| formula | space group | theory | result |
|---|---|---|---|
| orthorhombic TaNiTe5 | Cmcm, #63 | r2SCAN+rVV10 | average Ni vibrational frequency ωav 200 cm⁻¹; average Ta vibrational frequency ωav 137 cm⁻¹; average Te vibrational frequency ωav 112 cm⁻¹ |
| RbBS3 | P21/c | r2SCAN | average Rb vibrational frequency ωav 61 cm⁻¹; average B vibrational frequency ωav 611 cm⁻¹; average S vibrational frequency ωav 266 cm⁻¹ |
| CaAl2Si2-type BaMg2As2 | P-3m1, #164 | r2SCAN+rVV10 | average Ba vibrational frequency ωav 88 cm⁻¹; average Mg vibrational frequency ωav 231 cm⁻¹; average As vibrational frequency ωav 144 cm⁻¹ |
| ZrSeS | P21/m | r2SCAN+rVV10 | average Zr vibrational frequency ωav 152 cm⁻¹; average Se vibrational frequency ωav 149 cm⁻¹; average S vibrational frequency ωav 250 cm⁻¹ |
| monoclinic BaSrAs4 | Pm, #6 | r2SCAN+rVV10 | DOS-weighted average phonon frequency ωav 127 cm⁻¹; Debye temperature from the mean lattice vibrational frequency 244 K; largest phonon band gap 26 cm⁻¹; phonon zero-point energy EZP 23.7 meV per atom; specific heat at constant volume at 298 K 0.275 J/(g K) |
| rhombohedral Na2Ta4O11 | R-3c, #167 | r2SCAN | average Na vibrational frequency ωav 141 cm⁻¹; average Ta vibrational frequency ωav 176 cm⁻¹; average O vibrational frequency ωav 459 cm⁻¹ |
| monoclinic AgCuPtO4 | C2/m, #12 | r2SCAN | average Ag vibrational frequency ωav 111 cm⁻¹; average Cu vibrational frequency ωav 243 cm⁻¹; average Pt vibrational frequency ωav 193 cm⁻¹; average O vibrational frequency ωav 459 cm⁻¹ |
| ZrIn2 | I41/amd | r2SCAN | average Zr vibrational frequency ωav 146 cm⁻¹; average In vibrational frequency ωav 115 cm⁻¹ |